HSE06 with r2SCAN's spin-orbit shift gives a bilayer with PbI2 on top of BiTeCl a theoretical upper sheet's gap of 2.54 eV.